{"compound": "GeO4Si", "space_group": "Cmmm, No. 65", "method": "optB88-vdW", "unit cell volume [Å³]": 106.6, "number of formula units Z": 2}
{"compound": "LaRhC2", "space_group": "Amm2", "method": "SevenNet-l3i5 (machine-learned potential)", "volume of the unit cell [Å³]": 121.8, "number of atoms in the cell": 8}
{"compound": "C3La2W2", "space_group": "C2/m, No. 12", "method": "GAM", "unit cell volume (14 atoms) [Å³]": 243.4, "volume per atom [Å³]": 17.39}
{"compound": "Tl2Ba2CaCu2O8", "space_group": "I4/mmm", "method": "r2SCAN", "unit-cell volume [Å³]": 443.4, "number of formula units Z": 2, "volume per atom [Å³]": 14.78}
{"compound": "V4CoNi4", "space_group": "I4/mmm", "method": "PET-OMat-S (machine-learned potential)", "volume of the unit cell [Å³]": 211.3, "number of formula units Z": 2}
{"compound": "CaHO2V", "space_group": "P4/mmm, No. 123", "method": "PBEsol", "unit cell volume (5 atoms) [Å³]": 50.42}
{"compound": "CuHfIn", "space_group": "F-43m, No. 216", "method": "PBE", "volume of the unit cell (Z = 4) [Å³]": 239.6}
{"compound": "As4Ga2In5P3", "space_group": "R3m, No. 160", "method": "PBEsol", "unit cell volume (hexagonal axes, 42 atoms) [Å³]": 1068}
{"compound": "C2MoW", "space_group": "P-6m2, No. 187", "method": "r2SCAN", "volume of the conventional unit cell [Å³]": 41.52, "number of formula units Z": 1}
{"compound": "Ir2TiW", "space_group": "P4/mmm, No. 123", "method": "PBE", "cell volume V (4 atoms) [Å³]": 60.51, "volume per atom [Å³]": 15.13}
{"compound": "α-cristobalite germanium(IV) oxide", "method": "MACE-MPA-0 (machine-learned potential)", "volume of the conventional unit cell (12 atoms) [Å³]": 193.2}
{"compound": "FeRhS4", "space_group": "P21/c, No. 14", "method": "PET-OMat-S (machine-learned potential)", "unit cell volume [Å³]": 173.0, "number of atoms in the cell": 12, "volume per atom [Å³]": 14.41}
{"compound": "MgGa2SnN4", "space_group": "I-4", "method": "r2SCAN", "volume of the unit cell [Å³]": 201.0, "number of formula units Z": 2}
{"compound": "Mg2SSe", "space_group": "P3m1", "method": "PBEsol", "conventional cell volume [Å³]": 194.1, "number of atoms in the cell": 8}
{"compound": "CoGePtSi", "space_group": "Pmc21, No. 26", "method": "r2SCAN", "cell volume V (8 atoms) [Å³]": 110.6}
{"compound": "Ru2CrGe", "space_group": "Fm-3m", "method": "r2SCAN", "volume of the conventional unit cell [Å³]": 212.2, "number of formula units Z": 4, "volume per atom [Å³]": 13.26}
{"compound": "HgGaI", "space_group": "P3m1", "method": "r²SCAN+rVV10", "unit cell volume [Å³]": 94.34, "number of formula units Z": 1}
{"compound": "BBaF6In", "space_group": "P1, No. 1", "method": "r²SCAN+rVV10", "unit cell volume (Z = 1) [Å³]": 138.4}
{"compound": "I2N2ThZr", "space_group": "P4mm, No. 99", "method": "rev-vdW-DF2", "unit cell volume [Å³]": 144.0, "number of atoms in the cell": 6}
{"compound": "NaP4ScZn4", "space_group": "P2/m, No. 10", "method": "r2SCAN", "volume of the conventional unit cell [Å³]": 177.3, "number of atoms in the cell": 10}
{"compound": "B4C4CaSr", "space_group": "P4/mcc, No. 124", "method": "HSE06", "volume of the unit cell [Å³]": 225.2, "number of atoms in the cell": 20}
{"compound": "η-Cu2In", "method": "PBEsol", "volume of the conventional unit cell (6 atoms) [Å³]": 88.11}
{"compound": "CsBaI3", "space_group": "Pnma", "method": "r²SCAN+rVV10", "unit cell volume (Z = 4) [Å³]": 952.2}
{"compound": "BeCaO2", "space_group": "I-42d", "method": "revTPSS", "unit cell volume [Å³]": 164.1, "number of atoms in the cell": 16}